1. iridarsenite (iridium diarsenide), at T = 600 K: DFT-r2SCAN frequency at 50% cumulative lattice thermal conductivity for 100 nm grains 91 cm-1, frequency at 90% cumulative lattice thermal conductivity for 100 nm grains 161 cm-1
2. zirconium tin oxide (Zr₂SnO₆) (Pc): r2SCAN+rVV10 net magnetization 0.0 Bohr magnetons per atom
3. strontium calcium palladium antimonide (Sr₂CaPd₃Sb₄) (P4̄m2): r2SCAN+rVV10 absorption cross section per unit volume of a small sphere in water from 400 to 700 nm 18 μm²/μm³, absorption cross section per unit volume of a small sphere in water from 700 to 1350 nm 11 μm²/μm³
4. (1 0 4̄)-oriented Lu₆Te₂S surface (P2₁/c): DFT-r2SCAN workfunction 3.3 eV
5. InAsSe3 (Cmc21), interstitial O: r2SCAN+rVV10, against HSE06's band edges donor energy level below the bottom of the conduction band 1.10 eV, acceptor ionization energy 1.05 eV, depth of the deepest CTL from the closest band edge 0.17 eV
6. Sc₅Ni₄Au intermetallic (P4/mmm): DFT-r2SCAN ħω_p 5.91 eV, rms Fermi velocity ⟨v_F²⟩^(1/2) 5.56 ×10⁵ m/s, ρ_0 × λ 8.12 ×10⁻¹⁶ Ω m², minimum plasma frequency 5.60 eV, ħω_p (max) 6.06 eV, product of resistivity and electron mean free path along the most favourable axis 7.96 ×10⁻¹⁶ Ω m²
7. cobalt tungsten silicide (Co₂WSi₃) (P4̄m2): PET-OMat-S (machine-learned potential) mean atomic volume 14 A^3/atom
8. Sr2Pd4Zn3Ga (P-4m2): DFT-r2SCAN elastic constant C11 116 GPa, elastic constant C12 51.0 GPa, elastic constant C13 77.3 GPa, elastic constant C33 113 GPa, elastic constant C44 26.3 GPa, elastic constant C66 13.3 GPa
9. ZrRhIn2 (I4/mmm): DFT-r2SCAN density of states at the Fermi level 0.65 per eV per atom
10. SnScAgSeS₂ (Cmcm): r2SCAN + SOC SOC-induced valence-band spin splitting 0.00 meV, valence-band spin-splitting constant 0.00 eV Å, conduction-band spin splitting 0.00 meV, spin-splitting coefficient α_CB 0.00 eV Å
11. AlSe (aluminum monoselenide) (P6₃/mmc), hole-type charge carriers: HSE06 + SOC Seebeck coefficient S at T = 600 K and doping concentration 1e+18 cm⁻³ 590 μV K⁻¹, Seebeck coefficient S at T = 600 K and doping concentration 1e+19 cm⁻³ 392 μV K⁻¹, Seebeck coefficient S at T = 600 K and doping concentration 1e+20 cm⁻³ 198 μV K⁻¹
12. PbLiBrF₂ (Cmcm): r2SCAN shifted to the HSE06 gap long-wavelength index of refraction 1.91, optical dielectric constant 3.63, real part of the complex refractive index at 589 nm 1.96, long-wavelength refractive-index anisotropy 0.086, birefringence Δn at 589 nm 0.102, V_d 24
13. C15 Laves phase BaPd2 (Fd-3m): DFT-r2SCAN K_0 82 GPa
14. SrGeRuO5 (C2/c): DFT-r2SCAN m* of holes at 5° from the normal to (100) 3.1 m_e, hole effective mass along the b axis 4.6 m_e, m_h at 5° to [001] 19 m_e
15. molybdenum zinc silicide (Mo₆ZnSi) (Pm3̄): PET-MAD-S 1.6 (machine-learned potential) (remark: without LO-TO splitting) highest optical phonon frequency at Γ 392 cm-1
16. calcium silver gallium fluoride (CaAgGaF₆) (P3̄1c), electron carriers: r2SCAN + SOC Seebeck coefficient S at T = 600 K and doping concentration 1e+18 cm⁻³ -504 μV K⁻¹, Seebeck coefficient S at T = 600 K and doping concentration 1e+19 cm⁻³ -308 μV K⁻¹, Seebeck coefficient S at T = 600 K and doping concentration 1e+20 cm⁻³ -133 μV K⁻¹
17. scandium manganese carbide (ScMn₂C₂) (Fddd): DFT-r2SCAN K_0 205 GPa
18. Mg4CuIn (C2/c): DFT-r2SCAN Re(ε) at 633 nm -26, imaginary part of the dielectric function at 633 nm 21
19. sodium rhodium sulfide (NaRhS₂) (P3̄m1): DFT-PBEsol K_0 74 GPa
20. Pt(NO₃)₂ (platinum(II) nitrate) (P2₁/c): r2SCAN+rVV10 rms displacement u_rms of Pt along [100] at T = 298 K 0.109 Å, Pt rms displacement from equilibrium along b, ⟨u_b²⟩^(1/2), at 298 K 0.090 Å, Pt c-axis RMS displacement at 298 K 0.078 Å, rms displacement u_rms of N along [100] at T = 298 K 0.114 Å, N rms displacement from equilibrium along b, ⟨u_b²⟩^(1/2), at 298 K 0.101 Å, N c-axis RMS displacement at 298 K 0.091 Å
21. hafnium osmium germanide (HfOsGe) (P6̄2m), Os-189 Moessbauer spectrometry: DFT-r2SCAN Os Mössbauer isomer shift with respect to the ¹⁸⁹Ir source 0.36 mm/s
22. ZnPdLa₂As₂O₂ (P4̄m2): DFT-r2SCAN (remark: metallic, and in good metals electrons carry most of the heat) Pugh's ratio B/G 2.45, longitudinal wave speed c_L 4.25 km/s, shear-wave speed c_s 2.18 km/s, Debye sound velocity v_D 2.45 km/s, T_Debye 274 K, minimum lattice thermal conductivity 0.68 W/m·K
23. lanthanum iridium sulfide (La₄IrS₃) (I4/mmm): r2SCAN+rVV10 La 5d orbital occupancy per atom 2.0, barycentre of the filled part of the La 5d band referenced to the Fermi energy -3.07 eV, La 4f orbital occupancy per atom 0.2, barycentre of the filled part of the La 4f band referenced to the Fermi energy -2.53 eV, Ir 5d orbital occupancy per atom 7.9, barycentre of the filled part of the Ir 5d band referenced to the Fermi energy -2.68 eV
24. CAl₄Cl₆O (R3m): DD-r2SCANH calculated direct band gap 4.722 eV
25. tetragonal tungsten bronze Nb₄TiBa₃O₁₅: r2SCAN shifted to the HSE06 gap direct optical absorption onset E_onset at 1 μm⁻¹ 4.47 eV, calculated energy difference ΔE (absorption onset minus band gap) 0.64 eV, direct optical absorption onset E_onset at 10 μm⁻¹ 4.71 eV, α at 589 nm (direct transitions only) 0.00 per μm, maximum theoretical PV efficiency for a 0.5-micrometer-thick absorber (direct absorption only) 0.0 %
26. rhombohedral Y₂C(101̄4) on CaFe2O4-type SrY₂O₄(001): r2SCAN+rVV10 (remark: this method failed a lab check: work of separation) ideal work of separation 1.08 J m-2
27. AgAuNiSn intermetallic (P3m1), at 2.5 GPa: AM05 DOS near E_F (about ±0.2 eV) 0.397 states/eV per atom, Fermi-surface average of v_F 5.887 10⁵ m/s
28. BaCaAg2As2 (P-3m1), -2% biaxial strain in the (11-20) plane: DFT-HSE06 calculated electronic band gap 0.5 eV
29. Sc₂Mg₂Tc intermetallic (I4/mmm): DFT-r2SCAN absorption cross section per unit volume of a small sphere in water from 400 to 700 nm 16 μm²/μm³, absorption cross section per unit volume of a small sphere in water from 700 to 1350 nm 5.8 μm²/μm³
30. titanium molybdenum rhenium telluride (TiMoReTe₆) (P3m1): r2SCAN-L (remark: doubtful: it includes the strain energy of another functional's geometry) formation energy from the elements -0.3 eV/atom
31. Na2InGaTe4 (I-42m): DFT-PBEsol minimum optical phonon frequency ω_min at the Γ point (imaginary modes negative) 33.19 cm-1
32. H₆O₂UF₆ (C2/m): r2SCAN+rVV10 net magnetization 0.14 T